DFT results

- Ti6Ni7Ga16 [Fm-3m]: r2SCAN meta-GGA (remark: metallic, and in good metals electrons carry most of the heat) Wiedemann–Franz electronic thermal conductivity at room temperature 8.5 W m⁻¹ K⁻¹, B/G 1.73, speed of sound (longitudinal) 5.71 km s⁻¹, shear sound velocity 3.26 km s⁻¹, average sound speed v_avg 3.63 km s⁻¹, Θ_D 448 K, minimum lattice thermal conductivity κ_min 1.2 W m⁻¹ K⁻¹
- Cu4 Sc3 Si4 [Immm, orthorhombic]: r2SCAN meta-GGA (remark: metallic, and in good metals electrons carry most of the heat) Wiedemann–Franz electronic thermal conductivity at room temperature 44 W m⁻¹ K⁻¹, B/G 1.44, speed of sound (longitudinal) 6.98 km s⁻¹, shear sound velocity 4.19 km s⁻¹, average sound speed v_avg 4.64 km s⁻¹, Θ_D 561 K, minimum lattice thermal conductivity κ_min 1.4 W m⁻¹ K⁻¹
- Co1 Ge2 Zr1 [P4/nmm, tetragonal]: r2SCAN meta-GGA (remark: metallic, and in good metals electrons carry most of the heat) Wiedemann–Franz electronic thermal conductivity at room temperature 36 W m⁻¹ K⁻¹, B/G 1.40, speed of sound (longitudinal) 5.51 km s⁻¹, shear sound velocity 3.33 km s⁻¹, average sound speed v_avg 3.68 km s⁻¹, Θ_D 433 K, minimum lattice thermal conductivity κ_min 1.1 W m⁻¹ K⁻¹
- Pd1 Rh1 Y2 [P4/mmm, tetragonal]: r2SCAN meta-GGA (remark: metallic, and in good metals electrons carry most of the heat) Wiedemann–Franz electronic thermal conductivity at room temperature 68 W m⁻¹ K⁻¹, B/G 4.22, speed of sound (longitudinal) 4.23 km s⁻¹, shear sound velocity 1.80 km s⁻¹, average sound speed v_avg 2.03 km s⁻¹, Θ_D 220 K, minimum lattice thermal conductivity κ_min 0.58 W m⁻¹ K⁻¹
- B1 Nb1 Ni1 [Cmcm, orthorhombic]: r2SCAN meta-GGA (remark: metallic, and in good metals electrons carry most of the heat) Wiedemann–Franz electronic thermal conductivity at room temperature 26 W m⁻¹ K⁻¹, B/G 1.71, speed of sound (longitudinal) 7.48 km s⁻¹, shear sound velocity 4.29 km s⁻¹, average sound speed v_avg 4.76 km s⁻¹, Θ_D 636 K, minimum lattice thermal conductivity κ_min 1.8 W m⁻¹ K⁻¹
- Si2 Y3 [P4/mbm, tetragonal]: r2SCAN meta-GGA (remark: metallic, and in good metals electrons carry most of the heat) Wiedemann–Franz electronic thermal conductivity at room temperature 7.8 W m⁻¹ K⁻¹, B/G 1.39, speed of sound (longitudinal) 5.88 km s⁻¹, shear sound velocity 3.56 km s⁻¹, average sound speed v_avg 3.93 km s⁻¹, Θ_D 407 K, minimum lattice thermal conductivity κ_min 0.87 W m⁻¹ K⁻¹
- Ga1 Pd1 Rh1 Zn1 [P4mm, tetragonal]: r2SCAN meta-GGA (remark: metallic, and in good metals electrons carry most of the heat) Wiedemann–Franz electronic thermal conductivity at room temperature 82 W m⁻¹ K⁻¹, B/G 3.23, speed of sound (longitudinal) 4.99 km s⁻¹, shear sound velocity 2.34 km s⁻¹, average sound speed v_avg 2.63 km s⁻¹, Θ_D 327 K, minimum lattice thermal conductivity κ_min 0.94 W m⁻¹ K⁻¹
- C2 Ti3 [C2/m, monoclinic]: r2SCAN meta-GGA (remark: metallic, and in good metals electrons carry most of the heat) Wiedemann–Franz electronic thermal conductivity at room temperature 41 W m⁻¹ K⁻¹, B/G 1.38, speed of sound (longitudinal) 8.84 km s⁻¹, shear sound velocity 5.37 km s⁻¹, average sound speed v_avg 5.93 km s⁻¹, Θ_D 768 K, minimum lattice thermal conductivity κ_min 2.1 W m⁻¹ K⁻¹
- Ag1 Mg2 Sr1 [Cmcm, orthorhombic]: r2SCAN meta-GGA (remark: metallic, and in good metals electrons carry most of the heat) Wiedemann–Franz electronic thermal conductivity at room temperature 46 W m⁻¹ K⁻¹, B/G 1.89, speed of sound (longitudinal) 3.86 km s⁻¹, shear sound velocity 2.15 km s⁻¹, average sound speed v_avg 2.39 km s⁻¹, Θ_D 237 K, minimum lattice thermal conductivity κ_min 0.50 W m⁻¹ K⁻¹
- O1 Ti3 Zn1 [Cmcm, orthorhombic]: r2SCAN meta-GGA (remark: metallic, and in good metals electrons carry most of the heat) Wiedemann–Franz electronic thermal conductivity at room temperature 16 W m⁻¹ K⁻¹, B/G 1.63, speed of sound (longitudinal) 7.20 km s⁻¹, shear sound velocity 4.18 km s⁻¹, average sound speed v_avg 4.64 km s⁻¹, Θ_D 582 K, minimum lattice thermal conductivity κ_min 1.5 W m⁻¹ K⁻¹
- Nb1 Si6 Ta2 [C222, orthorhombic]: r2SCAN meta-GGA (remark: metallic, and in good metals electrons carry most of the heat) Wiedemann–Franz electronic thermal conductivity at room temperature 24 W m⁻¹ K⁻¹, B/G 1.24, speed of sound (longitudinal) 7.09 km s⁻¹, shear sound velocity 4.43 km s⁻¹, average sound speed v_avg 4.88 km s⁻¹, Θ_D 596 K, minimum lattice thermal conductivity κ_min 1.5 W m⁻¹ K⁻¹
- B1 N1 Ti2 [Cmcm, orthorhombic]: r2SCAN meta-GGA (remark: metallic, and in good metals electrons carry most of the heat) Wiedemann–Franz electronic thermal conductivity at room temperature 26 W m⁻¹ K⁻¹, B/G 1.47, speed of sound (longitudinal) 9.62 km s⁻¹, shear sound velocity 5.75 km s⁻¹, average sound speed v_avg 6.36 km s⁻¹, Θ_D 876 K, minimum lattice thermal conductivity κ_min 2.5 W m⁻¹ K⁻¹
- N8 Sc3 Zr5 [R-3m, rhombohedral]: r2SCAN meta-GGA (remark: metallic, and in good metals electrons carry most of the heat) Wiedemann–Franz electronic thermal conductivity at room temperature 45 W m⁻¹ K⁻¹, B/G 1.41, speed of sound (longitudinal) 8.76 km s⁻¹, shear sound velocity 5.29 km s⁻¹, average sound speed v_avg 5.85 km s⁻¹, Θ_D 765 K, minimum lattice thermal conductivity κ_min 2.1 W m⁻¹ K⁻¹
- Ni4 Sb3 Te5 [R3, rhombohedral]: r2SCAN meta-GGA (remark: metallic, and in good metals electrons carry most of the heat) Wiedemann–Franz electronic thermal conductivity at room temperature 22 W m⁻¹ K⁻¹, B/G 1.77, speed of sound (longitudinal) 4.28 km s⁻¹, shear sound velocity 2.43 km s⁻¹, average sound speed v_avg 2.70 km s⁻¹, Θ_D 290 K, minimum lattice thermal conductivity κ_min 0.66 W m⁻¹ K⁻¹
- monoclinic Nb6C5 [C2/m, monoclinic], at 300 K: r2SCAN meta-GGA (remark: metallic, and in good metals electrons carry most of the heat; the lattice part leaves out scattering by electrons, so may be too high) Wiedemann–Franz electronic thermal conductivity at room temperature 21 W m⁻¹ K⁻¹, a-axis phonon thermal conductivity κ_ph 59 W m⁻¹ K⁻¹, κ_ph ∥ b 50 W m⁻¹ K⁻¹, lattice thermal conductivity along the c axis 60 W m⁻¹ K⁻¹
- C5 Ti6 [C2/m, monoclinic]: r2SCAN meta-GGA (remark: metallic, and in good metals electrons carry most of the heat) Wiedemann–Franz electronic thermal conductivity at room temperature 45 W m⁻¹ K⁻¹, B/G 1.25, speed of sound (longitudinal) 9.71 km s⁻¹, shear sound velocity 6.05 km s⁻¹, average sound speed v_avg 6.66 km s⁻¹, Θ_D 889 K, minimum lattice thermal conductivity κ_min 2.4 W m⁻¹ K⁻¹
- As2 Ba3 Cr2 O5 Sc2 [I4/mmm, tetragonal]: r2SCAN meta-GGA (remark: metallic, and in good metals electrons carry most of the heat) Wiedemann–Franz estimate of the electron thermal conductivity in PBEsol at room temperature 2.6 W m⁻¹ K⁻¹, B/G 1.85, speed of sound (longitudinal) 5.16 km s⁻¹, shear sound velocity 2.89 km s⁻¹, average sound speed v_avg 3.22 km s⁻¹, Θ_D 366 K, minimum lattice thermal conductivity κ_min 0.89 W m⁻¹ K⁻¹
- Al5 Cu1 Zr1 [P4/mmm, tetragonal]: r2SCAN meta-GGA (remark: metallic, and in good metals electrons carry most of the heat) Wiedemann–Franz electronic thermal conductivity at room temperature 22 W m⁻¹ K⁻¹, B/G 2.10, speed of sound (longitudinal) 6.38 km s⁻¹, shear sound velocity 3.44 km s⁻¹, average sound speed v_avg 3.84 km s⁻¹, Θ_D 448 K, minimum lattice thermal conductivity κ_min 1.1 W m⁻¹ K⁻¹